Computed values

ZrS₂ (space group #205) by DFT-LDA => volume of the conventional unit cell (12 atoms) 241.7 Å³, volume per atom 20.14 Å³
PdF2 (space group Fm-3m) by vdW-DF2 => unit cell volume 162.6 Å³, number of formula units Z 4
Sc₆O (space group #162) by DFT (PBEsol) => conventional cell volume (7 atoms) 140.9 Å³
BaCoOS (space group Cmcm) by r2SCAN meta-GGA => volume of the conventional unit cell (16 atoms) 306.6 Å³
Ga₃Al₂N₂Sb₃ (space group #119) by DFT (PBEsol) => volume of the unit cell (20 atoms) 398.7 Å³, volume per atom 19.93 Å³
K₈TaMo₇O₂₄ (space group #221) by r2SCAN meta-GGA => unit cell volume (40 atoms) 484.4 Å³
AgCu₃Ni₂Sn₂ (space group #38) by DFT (PBE) => unit cell volume (Z = 2) 237.0 Å³
C15 ScAl₂ by PET-OMat-S (machine-learned potential) => cell volume (Z = 8) 436.9 Å³, volume per atom 18.20 Å³
Ba6SbB3S12 (space group P21/c) by DFT (PBEsol) => unit cell volume 2165 Å³, number of atoms in the cell 88, volume per atom 24.60 Å³
Pb₇Sb₂F₂₀ (space group #11) by r2SCAN+rVV10 => unit cell volume 941.3 Å³, number of formula units Z 2, volume per atom 16.23 Å³
SrSe₂Te (space group #113) by HSE06 hybrid DFT => unit-cell volume 221.6 Å³, number of atoms in the cell 8
Sc₆Cu₁₆Al₇ (space group #225) by r2SCAN meta-GGA => unit cell volume (116 atoms) 1684 Å³, volume per atom 14.52 Å³
C₂₁H₁₄N₂O₂ (space group #2) by r2SCAN+rVV10 => unit cell volume 747.2 Å³, number of atoms in the cell 78
AgIO3 (space group C2) by DFT (PBEsol) => unit cell volume 332.2 Å³, number of formula units Z 4
Sn₃ZnSe₄ (space group #38) by PET-OMat-S (machine-learned potential) => conventional cell volume (Z = 2) 440.6 Å³
Eu4PdCuZn2 (space group P-6m2) by HSE06+D3(BJ) => cell volume V (8 atoms) 232.6 Å³
WRuNiSi₃ (space group #160) by DFT (PBEsol) => volume of the unit cell (hexagonal axes) 262.4 Å³, number of atoms in the cell 18
double perovskite LiBa₂IO₆ by r2SCAN meta-GGA => unit cell volume 550.8 Å³, number of atoms in the cell 40
RhPd5Au3 (space group Imm2) by MACE-MPA-0 (machine-learned potential) => cell volume 291.2 Å³, number of formula units Z 2, volume per atom 16.18 Å³
Hf₂SnSSe₅ (space group #8) by rVV10 => unit-cell volume 468.4 Å³, number of atoms in the cell 18, volume per atom 26.02 Å³
Sc₂UO₆ (space group #136) by r2SCAN meta-GGA => unit cell volume 231.5 Å³, number of atoms in the cell 18
Ba2NBr (space group R-3m) by PET-OMat-S+D3(BJ) (machine-learned potential) => volume of the unit cell (hexagonal axes, Z = 3) 350.8 Å³
Al₃P₂As (space group #156) by WC => unit cell volume (Z = 1) 127.7 Å³, volume per atom 21.28 Å³
CaLa₂CoO₆ (space group #148) by r2SCAN+rVV10 => unit-cell volume (hexagonal axes, Z = 3) 378.6 Å³, volume per atom 12.62 Å³